First-principles data

## radium copper thorium selenide Ra2Cu2ThSe5 (C2/m, no. 12)
r2SCAN+rVV10 results
volume: 27 Å³ per atom

## yttrium lutetium sulfide YLuS3 (Cmcm, no. 63), (110) face, 10.7 Å thick layer
mBEEF results
remark: doubtful: it includes the strain energy of another functional's geometry
surface energy: 1.0 J/m²

## intermetallic RhIr2Sn4 (R-3m, no. 166)
DFT-r2SCAN results
mean Bader charge (Rh): -0.62 e
mean Bader charge (Ir): -1.17 e
mean Bader charge (Sn): 0.74 e

## Sr3SnGe3 (Cmcm), 119Sn Mössbauer spectrum
DFT-r2SCAN results
isomer shift against CaSnO3 or SnO2 (Sn): 2.20 mm/s
quadrupole splitting (Sn): 2.07 mm/s
field gradient Vzz (Sn): -24.9 ×10²¹ V/m²
field gradient's asymmetry (Sn): 0.19

## potassium yttrium scandium telluride K4Y3ScTe8 (R-3m, no. 166)
r2SCAN+rVV10 results
electrons per atom (filled shells, K 3p): 6.0
band centre from the valence band top (filled shells, K 3p): -13.88 eV
electrons per atom (filled shells, Y 4d): 1.8
electrons per atom (filled shells, Sc 3d): 1.6
band centre from the valence band top (filled shells, Sc 3d): -1.89 eV
electrons per atom (filled shells, Te 5s): 1.7

## potassium lutetium iridium oxide K3LuIr2O9 (P6_3/mmc, no. 194)
DFT-r2SCAN results
mean Bader charge (K): 0.87 e
mean Bader charge (Lu): 2.24 e
mean Bader charge (Ir): 2.24 e
mean Bader charge (O): -1.04 e

## intermetallic KPt3In5Ga (P-3m1, no. 164)
r2SCAN+rVV10 results
net magnetic moment: 0.0 μB per atom

## TiTeSe4 (Imma, no. 74)
r2SCAN+rVV10 results
band centre from the valence band top (filled shells, Se 4p): -2.97 eV

## indium sulfide InS (Pnnm, no. 58), phosphorus substituting for sulfur (P_S), growth conditions most conducive to defect formation
r2SCAN with HSE06 band edges results
remark: further charges may be stable
formation energy with Fermi level at valence band top (charge +2): 0.73 eV
formation energy with Fermi level at valence band top (charge +1): 0.71 eV
formation energy with Fermi level at valence band top (charge -1): 2.25 eV

## m-LaNbO4, lanthanum-on-niobium antisite (La_Nb)
r2SCAN with HSE06 band edges results
remark: further charges may be stable
transition level above valence band (-1/-2): 1.35 eV
transition level below conduction band (-1/-2): 4.02 eV

## Gd3Ni8Sn4 (P63mc)
DFT-r2SCAN results
net magnetic moment: 1.6 μB per atom

## ordered Mg0.5Zn0.5Ag3 (P-6m2, no. 187)
DFT-r2SCAN results
width of hyperbolic range: 0.00 eV
mean interband ε2 from 800 to 2500 nm: 24

## hafnium zirconium titanium selenide Hf2ZrTiSe8 (C2/m, no. 12)
HSE06+D3(BJ) results
theoretical widest gap near the Fermi level: 0.766 eV
theoretical gap between filled and empty levels: 0.766 eV

## TlYMo2O8 (P-3m1)
DFT-HSE06 results
theoretical least direct gap: 5.07 eV
theoretical band gap with spin-orbit coupling: 5.03 eV
theoretical least direct gap with spin-orbit coupling: 5.03 eV

## magnesium mercury zinc selenide Mg2HgZnSe4 (I-42m, no. 121)
DFT-r2SCAN results
lattice thermal conductivity in its best direction at 300 K by the Boltzmann equation in r2SCAN: 2.73 W/(m K)

## strontium palladium antimonide Sr2Pd3Sb3 (Immm, no. 71)
r2SCAN+rVV10 results
net magnetic moment: 0.0 μB per atom

## α-Na2S2 (P-62m), holes
r2SCAN + spin-orbit coupling results
remark: The undoped crystal's own electrons and holes change the coefficient by 10 μV/K or more up to 10¹⁸ per cm³ at 900 K, and the second set's often at heavier doping and lower temperature too. Those values hang on the gap, and on giving electrons and holes the same relaxation time. r2SCAN usually makes a gap too narrow. HSE06 gives these bands a gap of 1.89 eV
Seebeck coefficient at 900 K (doping 1e+18 per cm³): 605 μV/K
Seebeck coefficient at 900 K (doping 1e+19 per cm³): 556 μV/K
Seebeck coefficient at 900 K (doping 1e+20 per cm³): 361 μV/K
Seebeck coefficient at 900 K (doping 1e+21 per cm³): 179 μV/K

## BaSr2Po3 (P-3m1, no. 164)
r2SCAN+rVV10 results
electron density of states mass: 0.92 m_e
effective density of conduction states at 300 K: 2.2e+19 per cm³
distance to the next conduction band: 1.25 eV
hole mass: 0.60 m_e
hole density of states mass: 0.85 m_e
effective density of valence states at 300 K: 2e+19 per cm³

## barium palladium bismuth arsenide Ba2Pd4Bi3As (P-4m2, no. 115)
r2SCAN+rVV10 results
mean Bader charge (Ba): 1.29 e
mean Bader charge (Pd): -0.54 e
mean Bader charge (Bi): 0.01 e
mean Bader charge (As): -0.43 e

## Cd3AsBr3 (Pm)
OFR2 results
volume: 32 Å³ per atom

## AgTeSeBr (P2_1/c, no. 14)
r2SCAN+rVV10 results
field gradient Vzz (Br): -16.1 ×10²¹ V/m²
field gradient's asymmetry (Br): 0.58
quadrupole coupling size (Br): 120 MHz
highest NQR line (Br): 63.6 MHz

## magnesium lanthanum yttrium oxide MgLaYO4 (Aem2, no. 39)
DFT-PBEsol results
mean electron effective mass: 1.12 electron masses

## intermetallic La4Tl3 (R-3, no. 148)
PET-MAD-S 1.6 (machine-learned potential) results
formation energy: -0.5 eV per atom

## Rb3KS2 (P-4m2)
DFT-r2SCAN results
lattice constant a: 5.435 Å
lattice constant c: 7.685 Å